{"formula": "9R-BaRuO3", "sg": "No. 166", "xc": "r2SCAN meta-GGA", "decomposition energy per O2 released [eV per molecule]": 4.07, "first-step weight loss due to O2 release [%]": 2.8}